Simulation summary

According to r²SCAN+rVV10, MgTiZn (space group P4/nmm, #129) has a unit cell volume of 104.0 Å³, a number of formula units Z of 2 and a volume per atom of 17.33 Å³.

At the DFT (r2SCAN) level, K₄NiO₄ (space group P-1, #2) shows a unit cell volume (18 atoms) of 327.8 Å³.